DFT results

At the r²SCAN+rVV10 level, monoclinic Sn$_{4}$BiTe$_{2}$Se (P2/m) shows a plasma frequency of 4.40 eV, a √⟨v_F²⟩ of 7.30 ×10⁵ m/s, a ρλ of 20.4 ×10⁻¹⁶ Ω m², a minimum plasma frequency of 4.37 eV, an ω$_{p}$,max of 4.44 eV and a best-axis ρλ of 19.4 ×10⁻¹⁶ Ω m².
According to DD-RSH-CAM, a missing O atom in two-layer pseudowollastonite (CaSiO$_{3}$) (site (0.23, 0.4, 0.39), multiplicity 8, Wyckoff letter f) (remark: further charges may be stable) has a trap level E$_{t}$ − E$_{v}$ (+1/0) of 4.76 eV and a trap depth E$_{c}$ − E$_{t}$ (+1/0) of 4.16 eV.
At the M11 level, monoclinic lead tin magnesium telluride PbSnMgTe$_{3}$ (C2/m) (C2 chemical order, 57% hetero-pairs) (remark: doubtful: a label or description may not fit the structure that was computed) shows an energy at which optical absorption first reaches 10 per micrometre of 5.273 eV, a reflectance at 589 nm of 25.27 %, a real part of the complex refractive index at 589 nm of 3.022, a 589 nm extinction coefficient of 0.000, a real part of the complex refractive index at 193 nm of 4.727 and a 193 nm extinction coefficient of 2.905.
According to r²SCAN, a neutral missing Si atom in clinoenstatite (MgSiO$_{3}$) (Wyckoff position 4e at (0.46, 0.16, 0.25), Si-rich limit) has a defect formation energy of 13.03 eV.
According to r²SCAN+rVV10, triclinic C$_{8}$H$_{8}$Cu$_{2}$Mo$_{4}$N$_{4}$O$_{13}$ (P-1) has a closest C–H contact distance of 1.08 Å, a closest C–N contact distance of 1.33 Å, a closest Mo–O contact distance of 1.69 Å and a closest Cu–N contact distance of 1.95 Å.
According to r²SCAN, Ce3B2N4 (Immm) has a σ$_{abs}$/V for a small spherical nanoparticle in water at λ = 400–700 nm of 17 μm²/μm³ and a σ$_{abs}$/V for a small spherical nanoparticle in water at λ = 700–1350 nm of 9.7 μm²/μm³.
At the r²SCAN+SOC level, electrons in SrAl2(PO4)2F2 (P212121) shows a thermopower at 600 K for a doping level of 1e+18 cm⁻³ of -532 uV/K, a thermopower at 600 K for a doping level of 1e+19 cm⁻³ of -336 uV/K, a thermopower at 600 K for a doping level of 1e+20 cm⁻³ of -152 uV/K and a thermopower at 600 K for a doping level of 1e+21 cm⁻³ of -39 uV/K.
At the r²SCAN level, cubic La$_{3}$Ir$_{4}$Sn$_{4}$ intermetallic (I-43m) shows an interband part of Im ε(ω) at a photon energy of 3 eV of 16 and an interband part of Im ε(ω) at a photon energy of 5 eV of 9.2.
At the r²SCAN+rVV10 level, tetragonal Cs$_{10}$Te$_{4}$Se (I4/m) shows an effective mass of holes in the a–b plane of 3.9 m₀ and an effective hole mass along the crystallographic c axis of 2.8 m₀.
According to r²SCAN, tetragonal W$_{2}$Co$_{9}$Ni intermetallic (P4/mmm) has a largest spin magnetic moment in an atom-centered sphere of 1.85 μ_B.
According to r²SCAN+SOC, orthorhombic BaNaP$_{3}$O$_{9}$ (P2$_{1}$2$_{1}$2$_{1}$) has a valence-band spin splitting of 1 meV and a magnitude of the conduction-band spin splitting of 0.00 meV.
According to r²SCAN, orthorhombic HfIr$_{2}$Al$_{3}$ intermetallic (Pmc2$_{1}$) has an average QTAIM atomic volume of Hf of 12.9 Å3, an average QTAIM atomic volume of Ir of 30.5 Å3 and an average QTAIM atomic volume of Al of 6.7 Å3.